compound  space group  functional  result
hexagonal Ga-Sn compound Ga2Sn  P6_3/mmc, hexagonal  revTPSS  cell volume (Z = 2) 124.5 Å³
rhombohedral magnesium indium nitride Mg2InN  R-3m, rhombohedral  HSE06  cell volume (hexagonal axes, Z = 3) 205.2 Å³
orthorhombic Tc-Ir-Pt-Be compound TcIr3PtBe3  Amm2, orthorhombic  r²SCAN  cell volume (16 atoms) 193.6 Å³
cadmium telluride  -  PBEsol  cell volume 273.7 Å³; number of atoms in the cell 8
orthorhombic Zn5SSe2Te2  Imm2, orthorhombic  PBEsol  cell volume 477.0 Å³; number of formula units Z 2
monoclinic gadolinium iron boride Gd2Fe17B2  C2/m, monoclinic  PBE+U  cell volume 541.8 Å³; number of atoms in the cell 42
rhombohedral calcium cadmium zinc selenide Ca2CdZnSe4  R3m, rhombohedral  LDA  cell volume (hexagonal axes, 24 atoms) 686.0 Å³
tetragonal Mg4SiGe  P4/mmm, tetragonal  r²SCAN  cell volume 127.8 Å³; number of formula units Z 1
hexagonal nickel manganese phosphide NiMnP  P-62m, hexagonal  MACE-MPA-0 (machine-learned potential)  cell volume 102.1 Å³; number of formula units Z 3
cubic zirconium silicide Zr3Si  Pm-3m, cubic  PET-OMAD-S (machine-learned potential)  cell volume (Z = 1) 76.17 Å³
V12Sn2SiGe  Fm-3  PBEsol  cell volume 887.3 Å³; number of atoms in the cell 64
trigonal dizirconium carbide  P-3m1, trigonal  rMS-RPBEl  cell volume 52.40 Å³; number of formula units Z 1; volume per atom 17.47 Å³
trigonal tin sesquisulfide  P-3m1, trigonal  LDA  cell volume (5 atoms) 111.6 Å³
monoclinic ordered Mg0.5Zn0.5S5  C2/m, monoclinic  PBE+D3(BJ)  cell volume 534.3 Å³; number of atoms in the cell 24
orthorhombic La-Ni-Pt compound La4Ni3Pt  Pmm2, orthorhombic  r²SCAN  cell volume (Z = 1) 187.4 Å³; volume per atom 23.43 Å³
hexagonal silver phosphide Ag2P  P6/mmm, hexagonal  MACE-MPA-0 (machine-learned potential)  cell volume (Z = 1) 53.07 Å³; volume per atom 17.69 Å³
stannite CZTS  -  MACE-MPA-0 (machine-learned potential)  cell volume (16 atoms) 326.6 Å³
HgAu2N  P4/mmm  PBEsol  cell volume 87.87 Å³; number of formula units Z 1; volume per atom 21.97 Å³
trigonal palladium silver iodide PdAg2I6  P-31m, trigonal  vdW-DF3-opt1  cell volume (9 atoms) 277.0 Å³; volume per atom 30.78 Å³
TaZr3C2N2  Cmmm  r²SCAN+SOC  cell volume (16 atoms) 192.6 Å³
rhombohedral cadmium indium gallium oxide Cd2InGa3O8  R-3m, rhombohedral  PBEsol  cell volume (hexagonal axes) 503.6 Å³; number of atoms in the cell 42; volume per atom 11.99 Å³
tetragonal thallium tetrafluoroaluminate  I4/mcm, tetragonal  PBE  cell volume 351.8 Å³; number of formula units Z 4; volume per atom 14.66 Å³
BaPt2P2  P4/mmm  r²SCAN+rVV10  cell volume 101.2 Å³; number of atoms in the cell 5
LiTaTe2  P63/mmc  LDA  cell volume (Z = 2) 173.2 Å³
orthorhombic sodium platinum oxide Na2Pt3O4  Immm, orthorhombic  LDA  cell volume (Z = 2) 218.6 Å³
triclinic Co-Ag compound CoAg4  P-1, triclinic  EAM (force field)  cell volume (5 atoms) 79.60 Å³; volume per atom 15.92 Å³
CsRbCdZn2O4  Cm  PBEsol  cell volume 296.8 Å³; number of atoms in the cell 18
cubic strontium disilicide  -  PET-MAD-S 1.6+D3(BJ) (machine-learned potential)  cell volume 273.9 Å³; number of formula units Z 4; volume per atom 22.83 Å³
monoclinic PoAt2Br6  C2/c, monoclinic  r²SCAN+rVV10  cell volume 1413 Å³; number of atoms in the cell 36
monoclinic francium tin sulfide Fr4Sn2S5  Cm, monoclinic  r²SCAN  cell volume 889.5 Å³; number of formula units Z 2; volume per atom 40.43 Å³
tetragonal potassium tantalum bismuth sulfide K2TaBiS6  P4/mmm, tetragonal  LDA  cell volume (Z = 1) 250.2 Å³
trigonal copper gallium diselenide  P3m1, trigonal  HSEsol  cell volume 86.35 Å³; number of formula units Z 1; volume per atom 21.59 Å³